Crystal  Space group  Functional  Enthalpy of fusion from ab initio molecular dynamics [kJ/mol]  Volume expansion on melting ΔV/Vs [%]  Volume of the solid at the calculated melting point from ab initio molecular dynamics [Å³ per atom]  Density ρ in the molten state at the predicted melting temperature (ab initio MD) [g/cm³]  N(EF) of the liquid at the calculated Tm (AIMD) [per eV and atom]
B2TiW  Amm2, no. 38  ab initio molecular dynamics (r2SCAN, at a learned potential's melting point)  258.8  12.1  11.02  8.51  0.54